Simulation summary

When the (010) Hf2O8TiW surface (space group Cmm2) (10.1 Å thick) is calculated with DFT-PBEsol, the surface energy γ is 0.7 J m-2.

When the (100) CoP2U surface (space group P4/nmm) (7.3 Å thick) is calculated with PBEsol+SOC (remark: doubtful), the surface energy γ is 1.7 J m-2.

When the (010) Cu2Te3Ti surface (space group C2/m) (top layer Cu2Te3Ti, then Cu2Te3Ti) is calculated with DFT-r2SCAN, the surface energy γ is 0.4 J m-2.

We ran r²SCAN+rVV10 on the (0001) surface of MgBe2N2 (space group P-3m1) and found that its surface energy γ is 1.7 J m-2.

We ran DFT-r2SCAN on the (101) C4Nb4Sc surface (space group I4/m) (top layer Nb, then C and Nb) and found that its surface energy γ is 2.8 J m-2.

When the (011) Cu2La3Sn2 surface (space group Immm) (top layer a half-occupied layer of La, then Sn) is calculated with DFT-r2SCAN, the surface energy γ is 1.2 J m-2.

We ran DFT-r2SCAN on the (100) Al14Mg13 surface (space group Im-3m) (top layer Al, then 4 Al) and found that its surface energy γ is 0.9 J m-2.

When the (101) CaGe surface (space group P2_1/c) is calculated with DFT-r2SCAN, the surface energy γ is 0.7 J m-2.